First-principles data

Formula	Space group	Theory	Specific isochoric heat capacity c_v at T = 298 K [J/(g K)]
MnThTe3	Cmcm	r2SCAN+rVV10	0.182
stannite-type Cu2HgSiTe4	-	r2SCAN+rVV10	0.219
C12H14CuN4O5	C2	r2SCAN+rVV10	1.01
ordered MoTe0.5Se1.5	P3m1	r2SCAN+rVV10	0.248
TlNdTe2	R-3m	r2SCAN+rVV10	0.163
In3AsSe3	Cm	r2SCAN+rVV10	0.254
CaGa2Sb2O7	R32	r²SCAN	0.435
yttrium thiophosphate (YPS4)	P-1	r2SCAN+rVV10	0.515
Cu2AlBS4	I-4	r²SCAN	0.560
ErAgW2O8	C2/m	r²SCAN	0.294
Sr6CuRu2O12	C2/m	r²SCAN	0.443